First-principles data

r2SCAN meta-GGA gives the Zr-Pt-Sn compound ZrPtSn (P-62m) a volume of the unit cell of 179.5 Å³, a number of atoms in the cell of 9 and a volume per atom of 19.94 Å³.

BLYP gives cubic perovskite CoRbF3 a cell volume V of 75.15 Å³ and a number of atoms in the cell of 5.

r2SCAN+rVV10 predicts that francium rhodium oxide (Fr4RhO4) (C2/m) has a conventional cell volume of 457.0 Å³ and a number of atoms in the cell of 18.

GFN1-xTB (tight binding) predicts that ordered W0.25Mo0.75SSe (P3m1) (remark: doubtful: it relaxed to a cell whose proportions differ from the given one's by over 8%) has a volume of the conventional unit cell (12 atoms) of 221.9 Å³.

PBE+U gives manganese chromium oxide (MnCr2O5) (Cmcm) a volume of the conventional unit cell (Z = 4) of 363.2 Å³ and a volume per atom of 11.35 Å³.

GAM gives MnTl2SiTe4 (I-42m) a cell volume V of 579.9 Å³, a number of formula units Z of 2 and a volume per atom of 36.24 Å³.

HSE06 hybrid DFT predicts that the Ru-Cu-Zn compound RuCuZn2 (P4/mmm) has a conventional cell volume (4 atoms) of 52.51 Å³.

r2SCAN meta-GGA gives titanium niobium aluminum nitride (Ti3NbAl2N2) (P3m1) a volume of the unit cell (Z = 1) of 106.5 Å³.